Computed values

With PET-OMat-S+D3(BJ) (machine-learned potential), we obtain for Cs2O8IBr [I-4m2] (+1% (001) biaxial strain) an energy relative to the unstrained cell of 0.389 meV/atom and a mean in-plane stress, positive in tension of 0.280 GPa.

With r2SCAN+rVV10, we obtain for the I4_1/amd Mo2N(001)/I4/mmm Ba2HfS4(001) interface (remark: this method failed a lab check: work of separation) a work of separation of 1.26 J/m².

With hybrid DFT (HSE06), we obtain for the Ge-S pair (Ge_{Si}–S_{O}) in alpha-quartz silicon(IV) oxide (remark: Ge_Si–S_O(+3) may not be converged; the host may rearrange around Ge_Si–S_O(+3); S_O(+2) may not be converged; the host may rearrange around S_O(+2)) a binding energy (positive if they attract) (Ge_Si(0) + S_O(+2) + h⁺ → Ge_Si–S_O(+3)) of 1.34 eV.

Calculations on CaCePd2As2 [Pmma] (-0.8% uniaxial strain parallel to [001]) with DFT-PBEsol yield a lattice constant a of 7.646 Å, a lattice constant b of 4.323 Å, a lattice constant c of 7.345 Å, a density of 7.426 g/cm³, a mean distance to the nearest neighbour of 2.670 Å and a shortest distance from Pd to its first shell of neighbours of 2.452 Å.

With DFT (r2SCAN), we obtain for V5Cr4Au [P4/mmm] a states at the Fermi level of 0.81 per eV per atom.

With r2SCAN+rVV10, we obtain for NpPd2Sb [P4/mmm] an energy of formation of -0.52 eV/atom.

With DFT (r2SCAN), we obtain for Mg3CdO4 [Pmmm] (for T = 300 K) a lattice thermal conductivity within one 100 nm grain (a) of 7.7 W/(m K), a lattice thermal conductivity within one 100 nm grain (b) of 5.0 W/(m K) and a lattice thermal conductivity within one 100 nm grain (c) of 3.8 W/(m K).

Calculations on the (210) surface of Ca2Ge [Pnma] with DFT (r2SCAN) yield a surface energy of 0.80 J/m2.